Q: What does PBEsol+SOC give for Sc4PdPt2Zn (R-3m)?
A: The resistivity ρ at 300 K is 41.0 uOhm cm.